First-principles data

Calculations on SrMg5P4 [P-3m1] (carriers: electrons) with a calculation of masses (PBEsol's bands fitted to HSE06's, without spin-orbit coupling) yield a HSE06 minimum direct CB1–CB2 splitting near the CBM of 0.38 eV and a limited electron density-of-states effective mass (HSE06) of 1.21 m_e.